Simulation summary

AlMgSbTe (space group R3m) by r2SCAN+rVV10 → total magnetic moment 0.00 μB/formula unit
Pd2TaSe4 (space group C2/m) by r2SCAN+rVV10 → total magnetic moment 0.00 μB/formula unit
YLa3O6 (space group R-3) by r2SCAN → total magnetic moment 0.00 μB/formula unit
CoLiB4 (space group Cmmm) by r2SCAN → total magnetic moment 0.00 μB/formula unit
K2MoO2S2 (potassium dithiomolybdate) (space group C2/c) by r2SCAN+rVV10 → total magnetic moment 0.00 μB/formula unit
NaBiF6 (sodium hexafluorobismuthate) (space group R-3) by r2SCAN+rVV10 → total magnetic moment 0.00 μB/formula unit
In3GdS6 (space group P21/m) by r2SCAN → total magnetic moment 7.0 μB/formula unit
Fe3PdCo3 (space group R3) by PBE (remark: another spin order may be lower) → total magnetic moment 13.02 μB/formula unit
Rh6Ca2Li6As7 (space group P-6) by r2SCAN+rVV10 → total magnetic moment 0.00 μB/formula unit
V2Fe2C (space group P4/nmm) by r2SCAN → total magnetic moment 3.24 μB/formula unit
GaCoZnO4 (space group Imma) by PBE+U → total magnetic moment 0.00 μB/formula unit
Cr2YO6 (space group P-31m) by r2SCAN → total magnetic moment 3.00 μB/formula unit
Be2MgB2 (space group P-3m1) by r2SCAN → total magnetic moment 0.00 μB/formula unit
GeSb2Se4 (space group R3m) by vdW-DF-cx → total magnetic moment 0.00 μB/formula unit
NiFeB (space group Ima2) by r2SCAN → total magnetic moment 2.67 μB/formula unit
CuNi3Fe2 (space group P4/mmm) by PBEsol (remark: another spin order may be lower) → total magnetic moment 6.60 μB/formula unit
NaYS2 (sodium yttrium sulfide) (space group R-3m) by r2SCAN → total magnetic moment 0.00 μB/formula unit
SnCd2Ag6 (space group P-1) by r2SCAN+rVV10 → total magnetic moment 0.00 μB/formula unit
Hg2Hf7O16 (space group R-3) by r2SCAN → total magnetic moment 0.00 μB/formula unit
GaSc3C (space group Pm-3m) by r2SCAN → total magnetic moment 0.00 μB/formula unit
IrV2C (space group P63/mmc) by r2SCAN → total magnetic moment 0.00 μB/formula unit
Co2IrZr3 (space group P-3m1) by r2SCAN (remark: not the ground state; doubtful) → total magnetic moment 2.79 μB/formula unit
CuCoPd2O4 (space group P2/m) by SOGGA11 (remark: another spin order may be lower) → total magnetic moment 1.11 μB/formula unit
Ba3Zn3Bi4 (space group Pnna) by r2SCAN → total magnetic moment 0.00 μB/formula unit